compound	space group	system	theory	remark	mean lengths of the given structures bonds (Pd–Cu) [Å]	mean lengths of the given structures bonds (Zn–Cu) [Å]
Pd0.5Zn0.5Cu	No. 221	random-alloy phase	r2SCAN	The cell didn't keep the structure that is given, since its atoms lie 0.38 Å (rms) from their sites and it was strained by 12%, so its values are those of a distorted form	2.64	2.62